Simulation summary

formula	space group	theory	result
Cd6MgS7	R3m	PET-MAD-S 1.6 (machine-learned potential)	Hill-averaged shear modulus GH 15.14 GPa; VRH Young's modulus 41.90 GPa; elastic constant C11 85.77 GPa; elastic constant C12 49.28 GPa; elastic constant C13 44.22 GPa; elastic constant C33 92.61 GPa
NbVS5	P21/m	PET-MAD-S 1.6+D3(BJ) (machine-learned potential)	Hill-averaged shear modulus GH 20.42 GPa; VRH Young's modulus 50.88 GPa; max. Γ phonon freq. (computed cell) 510.0 cm-1; Poisson's ratio (Voigt–Reuss–Hill average) 0.246
CoPt6Cu5	Immm	EAM (force field)	Hill-averaged shear modulus GH 54.50 GPa; VRH Young's modulus 149.9 GPa; Poisson's ratio (Voigt–Reuss–Hill average) 0.376; longitudinal sound speed in the polycrystalline material 4.045 km s⁻¹; vt (polycrystal) 1.806 km s⁻¹; ΘD (elastic) 259.2 K
Sr8RuPt3	Pm-3m	MACE-MPA-0 (machine-learned potential)	Hill-averaged shear modulus GH 13.08 GPa; VRH Young's modulus 34.40 GPa; elastic constant C11 72.37 GPa; elastic constant C12 10.17 GPa; elastic constant C44 6.67 GPa; Poisson's ratio (Voigt–Reuss–Hill average) 0.315
YNiSb	F-43m	r2SCAN	Hill-averaged shear modulus GH 60.80 GPa; VRH Young's modulus 151.2 GPa; elastic constant C11 203.6 GPa; elastic constant C12 45.25 GPa; elastic constant C44 50.92 GPa
nickel metavanadate	C2/m	MACE-MPA-0 (machine-learned potential)	Hill-averaged shear modulus GH 36.60 GPa; VRH Young's modulus 90.13 GPa; Poisson's ratio (Voigt–Reuss–Hill average) 0.231; longitudinal sound speed in the polycrystalline material 5.466 km s⁻¹; vt (polycrystal) 3.232 km s⁻¹; ΘD (elastic) 447.6 K
Zn3Hg3Se2S4	Cm	PET-MAD-S 1.6 (machine-learned potential)	Hill-averaged shear modulus GH 20.80 GPa; VRH Young's modulus 55.89 GPa; Poisson's ratio (Voigt–Reuss–Hill average) 0.343; longitudinal sound speed in the polycrystalline material 3.716 km s⁻¹; vt (polycrystal) 1.815 km s⁻¹; ΘD (elastic) 211.2 K
CrCu3Te3Se	R3m	MACE-MPA-0 (machine-learned potential)	Hill-averaged shear modulus GH 14.03 GPa; VRH Young's modulus 35.23 GPa; max. Γ phonon freq. (computed cell) 292.1 cm-1; alloy formation enthalpy from the P-43m parent compounds CrCu3Se4 and CrCu3Te4 -3.95 meV per atom; Poisson's ratio (Voigt–Reuss–Hill average) 0.255; longitudinal sound speed in the polycrystalline material 2.750 km s⁻¹
Ga4NAs2Sb	I-42m	PBEsol	Hill-averaged shear modulus GH 46.14 GPa; VRH Young's modulus 116.3 GPa; elastic constant C11 125.0 GPa; elastic constant C12 58.58 GPa; elastic constant C13 61.53 GPa
B2Al2NAs3	C2	PET-OMat-S (machine-learned potential)	Hill-averaged shear modulus GH 77.64 GPa; VRH Young's modulus 189.8 GPa; max. Γ phonon freq. (computed cell) 796.4 cm-1; Poisson's ratio (Voigt–Reuss–Hill average) 0.222; longitudinal sound speed in the polycrystalline material 7.086 km s⁻¹; vt (polycrystal) 4.235 km s⁻¹
Mg2Hf2Sc	I4/mmm	SevenNet-0 (machine-learned potential)	Hill-averaged shear modulus GH 13.21 GPa; VRH Young's modulus 37.25 GPa; elastic constant C11 93.21 GPa; elastic constant C12 66.17 GPa; elastic constant C13 64.92 GPa; elastic constant C33 67.02 GPa
Mg7In2Ga2	C2/m	PET-OMat-S (machine-learned potential)	Hill-averaged shear modulus GH 12.31 GPa; VRH Young's modulus 33.45 GPa; Poisson's ratio (Voigt–Reuss–Hill average) 0.359; longitudinal sound speed in the polycrystalline material 3.914 km s⁻¹; vt (polycrystal) 1.837 km s⁻¹; ΘD (elastic) 218.7 K